## CuS2/diamond(110) Schottky junction
r2SCAN with HSE06 band edges results
remark: this method failed its lab check
electron barrier: 3.38 eV
hole barrier: 1.92 eV

## CsKMoBr6 in P312
r2SCAN+U+rVV10 results
volume: 40.5 Å³ per atom

## SrLa5Se6 in C2/m
r2SCAN+rVV10 results
energy of formation: -2.27 eV per atom

## Tl3Cu2Br4Cl2 in I4/mmm
HSE06 results
sizes of the largest moments within atomic spheres (Cu): 0.27 μB

## PbCdTeO6 in P321
r2SCAN results
shear modulus: 53 GPa
Young's modulus: 140 GPa

## C12H16Cl2CuN4O2 in P-1
r2SCAN+rVV10 results
electrons per atom (filled shells, C 2p): 2.6
band centre from the valence band top (filled shells, C 2p): -5.54 eV
electrons per atom (filled shells, O 2p): 4.3
band centre from the valence band top (filled shells, O 2p): -5.09 eV
electrons per atom (filled shells, Cl 3p): 5.6
band centre from the valence band top (filled shells, Cl 3p): -1.75 eV

## TlCdRhI6 in P312
r2SCANh results
theoretical band gap: 1.93 eV

## PdCuSn2 in P21/m
r2SCAN results
interband ε2 (3 eV): 12
interband ε2 (5 eV): 7.1

## KMnAsCl6 in P312
r2SCAN+U+rVV10 shifted to the HSE06 gap results
refractive index at 589 nm (across c): 2.00
refractive index at 589 nm (along c): 1.95

## In3Ga4P7 in R3m
PBEsol results
remark: without LO-TO splitting
top optical phonon: 376 cm⁻¹

## W2RhPt in Cmmm
r2SCAN results
interband ε2 (0.5 eV): 34
interband ε2 (0.75 eV): 35
interband ε2 (1 eV): 34
interband ε2 (1.25 eV): 36
interband ε2 (1.5 eV): 40
interband ε2 (2 eV): 35

## IrZnB in P21/m
r2SCAN results
elastic constant (C44): 83.2 GPa
elastic constant (C55): 118 GPa
elastic constant (C66): 91.4 GPa
elastic constant (C15): -19.9 GPa
elastic constant (C25): -7.3 GPa
elastic constant (C35): 8.9 GPa

## C15 ThMg2
r2SCAN results
nearest neighbours (Mg–Mg): 3.03 Å
nearest neighbours (Th–Mg): 3.55 Å

## CaPt3As in P4/nmm
r2SCAN results
electrons per atom (filled shells, Pt 5d): 9.1
band centre from the Fermi level (filled shells, Pt 5d): -3.32 eV
electrons per atom (filled shells, As 4s): 1.6
band centre from the Fermi level (filled shells, As 4s): -12.62 eV
electrons per atom (filled shells, As 4p): 3.7
band centre from the Fermi level (filled shells, As 4p): -5.07 eV

## Hf3Se2 in I4/mmm
rev-vdW-DF2 results
depth of a free layer's highest filled level below the vacuum's: 4.15 eV
step in the vacuum level across a free layer: 0.00 eV
theoretical excess of a free layer's band gap over the crystal's: 0.00 eV
net moment of a free layer: 0 μB per nm²

## Al2MoO6 in P42/mnm, Al on the Mo site (Al_Mo)
DD-RSH-CAM results
transition level above valence band (-2/-3): 2.01 eV
transition level below conduction band (-2/-3): 1.03 eV